DFT results

Compound	Symmetry	Functional	Result
Fe₂ScO₂(BO₃)	Pbam	r²SCAN+U shifted to the HSE06 gap	n∞ 1.95; high-frequency relative permittivity 3.80; optical constant n at 589 nm 1.99; long-wavelength Δn 0.049; optical anisotropy Δn (589 nm) 0.056; Abbe number Vd 29
P42/m PdS(001) on Fm-3m PbSe(100)	-	r²SCAN+rVV10	work of separation 0.95 J m⁻²; closest atomic contact across the interface 2.44 Å; interface dipole (ID) 0.22 eV